First-principles data

orthorhombic Cs2NaTaSe4 [Fddd] / r2SCAN+rVV10 / average Bader charge of Cs 0.81 e / average Bader charge of Na 0.84 e / average Bader charge of Ta 1.80 e / average Bader charge of Se -1.06 e
FeAlTiO5 [Cmc21] / HSE06 / optical permittivity ε_opt 4.35 / refractive index 2.08 / n_max − n_min 0.119 / sub-gap reflectivity R 0.124 / electronic part of the polarisability (α_el) 10.9 Å³ per formula unit
Y4Te3Se2S2 [C2/m], holes / r2SCAN + spin-orbit coupling / Seebeck coefficient α for a doping density of 1e+18/cm³ at 900 K 752 μV K⁻¹ / Seebeck coefficient α for a doping density of 1e+19/cm³ at 900 K 558 μV K⁻¹ / Seebeck coefficient α for a doping density of 1e+20/cm³ at 900 K 360 μV K⁻¹ / Seebeck coefficient α for a doping density of 1e+21/cm³ at 900 K 159 μV K⁻¹
K2AuPO4 [P21/m] / r²SCAN / energy above the convex hull 0.0 meV per atom / cohesive energy (E_coh) 4.49 eV per atom / ρ 4.54 g cm⁻³ / formation energy with SOC -2.003 eV per atom
monoclinic ZnTi(BO3)2 [P2_1/c], point defect v_Zn / r2SCAN with HSE06 band edges / trap level E_t − E_v (+1/+2) 0.68 eV / trap depth E_c − E_t (+1/+2) 3.70 eV / trap level E_t − E_v (-2/-1) 1.15 eV / trap depth E_c − E_t (-2/-1) 3.24 eV
CH4N3Rb [Pnma] / GW (G0W0 from r2SCAN) / computed E_g 6.62 eV
RbLuO2 [R-3m], temperature: 300 / Boltzmann equation in PET-MAD, on a structure that the potential relaxed and DFT didn't / MLIP-BTE ⟨κ_lat⟩ at 300 K 9.36 W/(m·K) / lattice thermal conductivity (LTC) along the highest-LTC direction, MLFF-based BTE, 300 K 11.19 W/(m·K) / phonon thermal conductivity κ_ph in the direction where it is lowest, from the Boltzmann equation with an ML potential at 300 K 5.70 W/(m·K) / max/min LTC anisotropy at 300 K (MLIP-BTE) 1.96 / average isotopically pure lattice thermal conductivity at 300 K (BTE, machine-learning potential) 9.44 W/(m·K) / mean ratio of phonon linewidth to phonon frequency at 300 K from the Boltzmann equation with MLIP force constants 1.93 %
rhombohedral Sc3MgNi4 [R-3m] / r²SCAN / average Bader charge of Sc 1.48 e / average Bader charge of Mg 1.54 e / average Bader charge of Ni -1.50 e
orthorhombic BaTiO3(010)/YScO3(001) / r2SCAN+rVV10 with HSE06 band edges / E_v(BaTiO3) - E_v(YScO3) -0.536 eV / E_c(BaTiO3) - E_c(YScO3) -3.32 eV
Li2Hg2PSb [R3m] / OFR2 / average DOS within approximately ±0.2 eV of the Fermi level 0.081 states/eV per atom
InAlTe3 [Cc], at 600 K / r2SCAN+rVV10 / lattice contribution to the thermal conductivity 1.1 W/(m·K) / isotope-pure lattice thermal conductivity (LTC) 1.1 W/(m·K) / lattice thermal conductivity at a grain size of 100 nm 0.82 W/(m·K) / phonon thermal diffusivity D_ph 0.93 mm²/s / heat capacity at constant volume (C_v) 1.20 MJ/(m³ K) / anharmonic phonon linewidth as a percentage of phonon frequency (weighted by heat capacity) 2.8
cubic Zr4GaN3 [Pm-3m] / HSE06 / Poisson's ratio (Hill) 0.246 / isotropic aggregate V_P 7.143 km s⁻¹ / aggregate shear-wave velocity V_S 4.147 km s⁻¹ / elastic Debye temperature θ_D 569.2 K
orthorhombic Pd2ZrTe4 [Cmcm] / r²SCAN / computed band gap with SOC 0.00 eV
IrGe [P213] / HSE06 / lowest optical phonon frequency at Γ (imaginary shown as negative) 97.96 1/cm
tetragonal K8TaMo7O24 [P4/mmm] / r²SCAN / smallest eigenvalue of the plasma frequency tensor 1.15 eV / second-highest principal plasma energy divided by the highest 1 / solar-weighted absorptance of a planar surface 39 % / visible light transmittance of a film 10 nm thick 98 % / quasi-static Q_LSPR (−ε_1/ε_2) at 633 nm 2.56 / 633 nm reflectivity 68 %
pyrite-type palladium diantimonide, n-type conduction / r2SCAN + spin-orbit coupling (remark: The undoped crystal's own electrons and holes change the coefficient by 10 μV/K or more up to 10²¹ per cm³ at 300 K, up to 10²¹ at 600 K and up to 10²¹ at 900 K, and the second set's often at heavier doping and lower temperature too. Those values, of which some even have their sign reversed, hang on the overlap, and on giving electrons and holes the same relaxation time. HSE06 gives these bands no gap) / Seebeck coefficient α for a doping density of 1e+18/cm³ at 900 K 25 μV K⁻¹ / Seebeck coefficient α for a doping density of 1e+19/cm³ at 900 K 25 μV K⁻¹ / Seebeck coefficient α for a doping density of 1e+20/cm³ at 900 K 24 μV K⁻¹ / Seebeck coefficient α for a doping density of 1e+21/cm³ at 900 K 5 μV K⁻¹
Ge2V2O7 [C2/c] / r2SCAN+U / √⟨u²⟩ per Cartesian component for Ge at 298 K 0.077 Å / √⟨u²⟩ per Cartesian component for V at 298 K 0.074 Å / √⟨u²⟩ per Cartesian component for O at 298 K 0.105 Å
Rh(111) on AlF3(10−10) / r2SCAN+rVV10 with HSE06 band edges / Φ_Bn 2.96 eV
orthorhombic Ba5Ta2W2O13 [Cmcm] / r²SCAN / incompressibility 157 GPa
orthorhombic calcium metatantalate, p-type conduction / r2SCAN + spin-orbit coupling (remark: The holes are so heavy that they may hop rather than move in bands, which the calculation assumes) / Seebeck coefficient α for a doping density of 1e+18/cm³ at 300 K 756 μV K⁻¹ / Seebeck coefficient α for a doping density of 1e+19/cm³ at 300 K 558 μV K⁻¹ / Seebeck coefficient α for a doping density of 1e+20/cm³ at 300 K 361 μV K⁻¹ / Seebeck coefficient α for a doping density of 1e+21/cm³ at 300 K 175 μV K⁻¹
rhombohedral Ba2SrRuO6 [R-3] / HISS (remark: not the ground state) / net magnetic moment μ 0.20 μB per atom
Ruddlesden–Popper Sr4Ti3O10, [110]–[001] shear strain: +4.5% / HSE06 / mean nearest-neighbour distance 2.093 Å / d_min(Ti–first shell) 1.925 Å / maximum distance from Ti to its first-shell neighbors 1.988 Å
hexagonal K4MgCdSn2 [P-6m2] / r²SCAN / principal EFG component V_zz at the Mg site 2.70 ×10²¹ V/m² / η of the EFG at Mg 0.00 / magnitude of the Mg quadrupole coupling constant 13.0 MHz / highest Mg NQR frequency 3.90 MHz / principal EFG component V_zz at the Cd site 16.5 ×10²¹ V/m² / η of the EFG at Cd 0.00
AlB2-type YSi2(10-10) on top of FeSi(100) / r2SCAN+rVV10 with HSE06 band edges (remark: this method failed a lab check: a barrier's change between two metals on one substrate) / Φ_Bn 0.776 eV / Φ_Bp 0.680 eV